DFT results

Q: What does vdW-DF-cx give for LaTaN2Se [P4mm]?
A: The unit cell volume is 93.19 Å³ and the number of atoms in the cell is 5.